With GGA-PBEsol, we obtain for Br6Cs2KMo (Fm-3m) a calculated band gap of 1.30 eV.
Calculations on Fe2MgO4 (Fd-3m) with r²SCAN+U and HSE06 yield a wavenumber ν̃ of the most intense IR line of 336 cm-1, an integrated molar absorption coefficient of the strongest IR band of 4599 km/mol, a total infrared absorption intensity of 5571 km/mol and a highest polar longitudinal optical phonon frequency of 676 cm-1.